First-principles data

Calculations on Tl$_{2}$Ba$_{2}$Ca$_{3}$Cu$_{4}$O$_{12}$ (space group I4/mmm) with r²SCAN yield a modulus of rigidity (G) of 57.5 GPa, a Young modulus of 146 GPa, a Poisson's coefficient ν of 0.27, a calculated density of 6.60 g/cm^3, a B of 104 GPa and a universal anisotropy factor A$_{U}$ of 0.58.

Calculations on RhZn$_{5}$ (space group Immm) with r²SCAN yield a modulus of rigidity (G) of 59.4 GPa, a Young modulus of 155 GPa, a Poisson's coefficient ν of 0.31, a calculated density of 8.77 g/cm^3, a B of 135 GPa and a universal anisotropy factor A$_{U}$ of 0.61.

With r²SCAN, we obtain for WRuPd (space group Cmcm) a modulus of rigidity (G) of 93.4 GPa, a Young modulus of 252 GPa, a Poisson's coefficient ν of 0.35, a calculated density of 14.8 g/cm^3, a B of 280 GPa and a universal anisotropy factor A$_{U}$ of 0.62.

With r²SCAN, we obtain for ZrCu$_{2}$Ag (space group Fm$\bar{3}$m) a modulus of rigidity (G) of 40.4 GPa, a Young modulus of 110 GPa, a Poisson's coefficient ν of 0.37, a calculated density of 8.77 g/cm^3, a B of 137 GPa and a universal anisotropy factor A$_{U}$ of 2.1.

Calculations on C8H14INO2Si (space group P21) with r²SCAN+rVV10 yield a modulus of rigidity (G) of 5.3 GPa, a Young modulus of 13.7 GPa, a Poisson's coefficient ν of 0.28, a calculated density of 1.88 g/cm^3, a B of 10.2 GPa and a universal anisotropy factor A$_{U}$ of 0.72.

With r²SCAN, we obtain for Y3Ti2Al9 (space group Immm) a modulus of rigidity (G) of 60.6 GPa, a Young modulus of 148 GPa, a Poisson's coefficient ν of 0.22, a calculated density of 3.65 g/cm^3, a B of 86.7 GPa and a universal anisotropy factor A$_{U}$ of 0.31.

With r²SCAN+rVV10, we obtain for GeSbSe (space group C2/m) a modulus of rigidity (G) of 15 GPa and a Young modulus of 38 GPa.

Calculations on LaAg$_{2}$Bi$_{2}$ (space group Cmcm) with r²SCAN+rVV10 yield a modulus of rigidity (G) of 29 GPa and a Young modulus of 76 GPa.

Calculations on Cu$_{2}$GaTeS$_{2}$ (space group Cc) with r²SCAN yield a modulus of rigidity (G) of 27.0 GPa, a Young modulus of 72.2 GPa, a Poisson's coefficient ν of 0.34, a calculated density of 5.20 g/cm^3, a B of 73.1 GPa and a universal anisotropy factor A$_{U}$ of 0.93.

With r²SCAN, we obtain for Sc$_{3}$Zr$_{2}$Zn (space group P4/mmm) a modulus of rigidity (G) of 40.4 GPa, a Young modulus of 102 GPa, a Poisson's coefficient ν of 0.26, a calculated density of 4.81 g/cm^3, a B of 71.7 GPa and a universal anisotropy factor A$_{U}$ of 0.45.

With r²SCAN, we obtain for Na$_{2}$Cu(NO$_{3}$)$_{4}$ (space group P2$_{1}$/c) a modulus of rigidity (G) of 11.4 GPa, a Young modulus of 29.6 GPa, a Poisson's coefficient ν of 0.30, a calculated density of 2.47 g/cm^3, a B of 23.8 GPa and a universal anisotropy factor A$_{U}$ of 0.50.

With r²SCAN, we obtain for cubic double perovskite Sr$_{2}$AlNbO$_{6}$ a modulus of rigidity (G) of 117 GPa and a Young modulus of 290 GPa.

With r²SCAN, we obtain for Cr$_{3}$TaSe$_{8}$ (space group P6$_{3}$/mmc) a modulus of rigidity (G) of 17 GPa and a Young modulus of 42 GPa.

Calculations on ZrCoAs (space group F$\bar{4}$3m) with r²SCAN yield a modulus of rigidity (G) of 89.9 GPa, a Young modulus of 228 GPa, a Poisson's coefficient ν of 0.27, a calculated density of 7.65 g/cm^3, a B of 163 GPa and a universal anisotropy factor A$_{U}$ of 0.05.

Calculations on GaGeSb (space group P$\bar{3}$m1) with r²SCAN+rVV10 yield a modulus of rigidity (G) of 36.2 GPa, a Young modulus of 89.9 GPa, a Poisson's coefficient ν of 0.24, a calculated density of 5.49 g/cm^3, a B of 58.3 GPa and a universal anisotropy factor A$_{U}$ of 0.38.

With r²SCAN, we obtain for Pb$_{3}$TeO$_{4}$I$_{2}$ (space group Amm2) a modulus of rigidity (G) of 23.1 GPa, a Young modulus of 59.0 GPa, a Poisson's coefficient ν of 0.28, a calculated density of 7.79 g/cm^3, a B of 40.9 GPa and a universal anisotropy factor A$_{U}$ of 0.70. As measured, Pb3TeO4I2 (tetragonal) has a density of 7.73 g/cm³ (powder, X-ray density).

With r²SCAN, we obtain for Nb$_{3}$Cr$_{3}$C (space group Fd$\bar{3}$m) a modulus of rigidity (G) of 133 GPa, a Young modulus of 340 GPa, a Poisson's coefficient ν of 0.27, a calculated density of 7.81 g/cm^3, a B of 250 GPa and a universal anisotropy factor A$_{U}$ of 0.00.

With r²SCAN, we obtain for NdB$_{4}$ (space group P4/mbm) a modulus of rigidity (G) of 160 GPa, a Young modulus of 371 GPa, a Poisson's coefficient ν of 0.16, a calculated density of 5.77 g/cm^3, a B of 180 GPa and a universal anisotropy factor A$_{U}$ of 0.11. Experiment gives NdB4 (P4/mbm) a density of 5.83 g/cm³ (tetragonal, theoretical density from lattice).

With r²SCAN, we obtain for Mg5Nb3N8 (space group R-3m) a modulus of rigidity (G) of 151 GPa, a Young modulus of 364 GPa, a Poisson's coefficient ν of 0.21, a calculated density of 5.12 g/cm^3, a B of 206 GPa and a universal anisotropy factor A$_{U}$ of 0.22.

With r²SCAN+U, we obtain for TiNbO$_{2}$ (space group R$\bar{3}$m) a modulus of rigidity (G) of 120 GPa and a Young modulus of 308 GPa.

With r²SCAN, we obtain for CaFe2As2 (space group I4/mmm) a modulus of rigidity (G) of 23 GPa and a Young modulus of 63 GPa.

With r²SCAN, we obtain for BaSr$_{3}$F$_{8}$ (space group Pm$\bar{3}$m) a modulus of rigidity (G) of 32.3 GPa, a Young modulus of 84.1 GPa, a Poisson's coefficient ν of 0.30, a calculated density of 4.48 g/cm^3, a B of 70.4 GPa and a universal anisotropy factor A$_{U}$ of 0.02.

Calculations on SrSn$_{3}$O$_{4}$ (space group P$\bar{6}$2c) with r²SCAN yield a modulus of rigidity (G) of 23 GPa and a Young modulus of 59 GPa.

With r²SCAN, we obtain for PaN2 (space group Fm-3m) a modulus of rigidity (G) of 79 GPa and a Young modulus of 212 GPa.

Calculations on Ac$_{2}$Fe$_{3}$Si$_{4}$ (space group Cmcm) with r²SCAN yield a modulus of rigidity (G) of 57 GPa and a Young modulus of 140 GPa.

Calculations on RhPtGa$_{4}$ (space group P4/mmm) with r²SCAN yield a modulus of rigidity (G) of 23.0 GPa, a Young modulus of 65.4 GPa, a Poisson's coefficient ν of 0.42, a calculated density of 9.37 g/cm^3, a B of 134 GPa and a universal anisotropy factor A$_{U}$ of 0.61.

With r²SCAN, we obtain for Sr$_{2}$CaPd$_{2}$ (space group Immm) a modulus of rigidity (G) of 12.8 GPa, a Young modulus of 34.0 GPa, a Poisson's coefficient ν of 0.33, a calculated density of 4.84 g/cm^3, a B of 29.3 GPa and a universal anisotropy factor A$_{U}$ of 3.8.

With r²SCAN, we obtain for Y$_{2}$MgRh (space group P4/mmm) a modulus of rigidity (G) of 22.7 GPa, a Young modulus of 60.2 GPa, a Poisson's coefficient ν of 0.33, a calculated density of 5.27 g/cm^3, a B of 53.5 GPa and a universal anisotropy factor A$_{U}$ of 1.4.

Calculations on Zr2TiSe4 (space group C2/m) with r²SCAN yield a modulus of rigidity (G) of 43.8 GPa, a Young modulus of 109 GPa, a Poisson's coefficient ν of 0.25, a calculated density of 5.88 g/cm^3, a B of 72.4 GPa and a universal anisotropy factor A$_{U}$ of 0.56.

With r²SCAN, we obtain for cubic perovskite RbMgF$_{3}$ (space group Pm$\bar{3}$m) a modulus of rigidity (G) of 49.7 GPa, a Young modulus of 123 GPa, a Poisson's coefficient ν of 0.23, a calculated density of 4.14 g/cm^3, a B of 76.7 GPa and a universal anisotropy factor A$_{U}$ of 0.06.

With r²SCAN+U, we obtain for K$_{2}$CoCr$_{4}$O$_{14}$·2H$_{2}$O (space group P$\bar{1}$) a modulus of rigidity (G) of 11.6 GPa, a Young modulus of 30.4 GPa, a Poisson's coefficient ν of 0.31, a calculated density of 2.78 g/cm^3, a B of 25.7 GPa and a universal anisotropy factor A$_{U}$ of 2.4.

Calculations on Ba$_{2}$Pd$_{6}$AuB (space group R$\bar{3}$m) with r²SCAN yield a modulus of rigidity (G) of 31.6 GPa, a Young modulus of 85.0 GPa, a Poisson's coefficient ν of 0.35, a calculated density of 9.28 g/cm^3, a B of 91.5 GPa and a universal anisotropy factor A$_{U}$ of 0.55.